Mg2Al4Si5O18 (Cccm), (111) surface, ending in half a plane of O over O | r²SCAN | energy of filled surface states above the top of the valence band 2.02 eV | depth of empty surface states below the conduction band minimum 1.04 eV | mean of the two principal surface stresses (tension positive) 1.6 N/m